compound & symmetry & theory & ΔE$_{f}$ [eV atom⁻¹] \\
\hline
Sr2GeAs2 & P21/c & r2SCAN+rVV10 & -1.05 \\
ScZnAl & Imma & r2SCAN & -0.47 \\